formula  space group  system  functional  remark  result
Cs2Ti5O11  C2/m  -  r²SCAN  -  E_above_hull 0.0 meV/atom; cohesive energy 6.25 eV per atom; ρ_calc 4.00 g/cm3
LaAcO2Te  I4mm  -  r²SCAN  -  ratio of bulk modulus to shear modulus 2.03; longitudinal elastic wave velocity (vl) 3.91 km s⁻¹; transverse speed of sound 2.14 km s⁻¹; average acoustic velocity 2.38 km s⁻¹; θ_Debye 247 K; κph,min 0.55 W m-1 K-1
InRh₃Ca₂  P6₃/mmc  (101̄2) face  r²SCAN  -  workfunction 3.1 eV
ZnSrSbF  P4/nmm  p-type carriers  r²SCAN with spin–orbit coupling  The undoped crystal's own electrons and holes change the coefficient by 10 μV/K or more up to 10¹⁹ per cm³ at 300 K, up to 10²⁰ at 600 K and up to 10²⁰ at 900 K, and the second set's often at heavier doping and lower temperature too. Those values, of which some even have their sign reversed, hang on the gap, and on giving electrons and holes the same relaxation time. r2SCAN usually makes a gap too narrow. HSE06 gives these bands a gap of 0.35 eV  Seebeck coefficient α for a doping density of 1e+18/cm³ at 600 K -31 uV/K; Seebeck coefficient α for a doping density of 1e+19/cm³ at 600 K -14 uV/K; Seebeck coefficient α for a doping density of 1e+20/cm³ at 600 K 118 uV/K; Seebeck coefficient α for a doping density of 1e+21/cm³ at 600 K 79 uV/K